When Ta$_3$N$_2$ (P6$_3$/mmc) is calculated with r2SCAN+rVV10, the unit-cell volume is 122.5 Å³, the number of atoms in the cell is 10 and the volume per atom is 12.25 Å³.
When WTcIr$_2$ (Cmcm) is calculated with r2SCAN, the cell volume is 231.2 Å³, the number of formula units Z is 4 and the volume per atom is 14.45 Å³.
We ran r2SCAN on La4CoCu2 (C2/m) and found that its unit cell volume (14 atoms) is 382.5 Å³.
When Ca$_2$STe (R$\bar{3}$m) is calculated with PET-OMAD-S (machine-learned potential), the unit cell volume (hexagonal axes) is 317.1 Å³ and the number of atoms in the cell is 12.
When SiTe2 (Fd-3m) is calculated with MACE-MPA-0 (machine-learned potential), the conventional cell volume is 1291 Å³ and the number of atoms in the cell is 48.
When Rb$_2$RhH$_5$ (Cmcm) is calculated with r2SCAN, the unit cell volume is 634.6 Å³ and the number of formula units Z is 4.
When ZnZrO$_3$ (C2/m) is calculated with PW91, the unit cell volume (20 atoms) is 273.6 Å³.
When InAlO$_3$ (Pnma) is calculated with r2SCAN, the unit cell volume is 195.8 Å³ and the number of atoms in the cell is 20.
When FeRhCoGa (F-43m) is calculated with r2SCAN, the cell volume (16 atoms) is 201.5 Å³.
We ran r2SCAN-L on Ta$_3$Pt (Pm$\bar{3}$n) and found that its volume of the unit cell (8 atoms) is 139.4 Å³.
We ran MACE-MPA-0 (machine-learned potential) on CdMg$_4$O$_5$ (I$\bar{4}$m2) and found that its volume of the unit cell (20 atoms) is 260.8 Å³.
When Ba$_2$MnFeO$_5$ (Aem2) is calculated with r2SCAN, the unit-cell volume is 509.4 Å³ and the number of atoms in the cell is 36.
We ran r2SCAN+U+rVV10 on K4Mg2OsTaO6F6 (I4/mmm) and found that its volume of the unit cell (120 atoms) is 1483 Å³.
When TaPd2 (C2/m) is calculated with r2SCAN, the unit cell volume (6 atoms) is 93.24 Å³.
When NaMnO$_2$ (P4/mmm) is calculated with r2SCAN+U, the volume of the unit cell (Z = 1) is 45.40 Å³.
We ran PET-OMat-S (machine-learned potential) on KLuSeTe (Pmm2) and found that its unit cell volume is 169.8 Å³ and its number of atoms in the cell is 4.
We ran r2SCAN on Ti4InC2S (P-6m2) and found that its cell volume V (8 atoms) is 110.0 Å³.
We ran Tersoff (force field) on SiO$_2$ (P6$_3$22) and found that its volume of the unit cell (12 atoms) is 198.0 Å³.
We ran PET-MAD-S 1.6 (machine-learned potential) on Fr2PI4Br (I4mm) and found that its unit cell volume is 744.1 Å³ and its number of atoms in the cell is 16.
We ran PBE on GaBAsSb (P3m1) and found that its volume of the conventional unit cell is 81.23 Å³ and its number of formula units Z is 1.
When fcc Li is calculated with revPBE, the unit cell volume (4 atoms) is 82.64 Å³.
When Ti$_2$PtSi$_2$ (Immm) is calculated with LDA, the unit cell volume is 144.6 Å³ and the number of atoms in the cell is 10.
When PdNiSi (F$\bar{4}$3m) is calculated with PBEsol, the cell volume V (12 atoms) is 169.6 Å³ and the volume per atom is 14.14 Å³.
We ran HISS on MoPt2-type WPt$_2$ and found that its unit cell volume is 89.23 Å³ and its number of atoms in the cell is 6.